zinc hexafluorogermanate [Fm3̄m] | r2SCAN | unit cell volume: 440.6 Å³ | number of formula units Z: 4 | volume per atom: 13.77 Å³
Rh₂Zn₂Ga [P4/mbm] | r2SCAN | unit cell volume (10 atoms): 148.6 Å³ | volume per atom: 14.86 Å³
RhInBr₆ [C2] | LDA | unit cell volume (Z = 2): 425.0 Å³
Cs₂Mo₃O₉(SeO₃) [P6₃] | r2SCAN | unit cell volume (Z = 2): 583.2 Å³
KAgPbSe₂ [P2/c] | r2SCAN | unit cell volume: 328.4 Å³ | number of formula units Z: 2
CaIrPtGa₂ [P4/nmm] | r2SCAN | unit cell volume (10 atoms): 182.7 Å³
Ba₃PBr₃ [P2/m] | r2SCAN | unit cell volume (7 atoms): 287.2 Å³ | volume per atom: 41.03 Å³
YFePdSi₂ [I4̄m2] | r2SCAN | unit cell volume (Z = 2): 163.4 Å³
α-NaFeO2-type SrHfN₂ | r2SCAN+rVV10 | unit cell volume (hexagonal axes): 169.8 Å³ | number of formula units Z: 3
zinc-blende MgSe [F-43m] | HSE06 | unit cell volume: 211.4 Å³ | number of formula units Z: 4 | volume per atom: 26.43 Å³
AuCu₃ [P6̄m2] | MACE-MPA-0 (machine-learned potential) | unit cell volume (4 atoms): 55.85 Å³
RuCu2Al2 [P3m1] | AM05 | unit cell volume (5 atoms): 71.10 Å³
Sc4AsP3 [Pm-3m] | PBEsol | unit cell volume: 148.3 Å³ | number of formula units Z: 1
Ag₂BiSbO₂S₂ [Imma] | SevenNet-l3i5+D3(BJ) (machine-learned potential) | unit cell volume: 544.7 Å³ | number of formula units Z: 4 | volume per atom: 17.02 Å³
Hf₃Ta₂WN₆ [P3m1] | MACE-MPA-0 (machine-learned potential) | unit cell volume (12 atoms): 132.2 Å³ | volume per atom: 11.01 Å³
ordered Ba₀.₅Sr₁.₅HgBi₂ [Cm] | PBEsol | unit cell volume (20 atoms): 714.7 Å³ | volume per atom: 35.74 Å³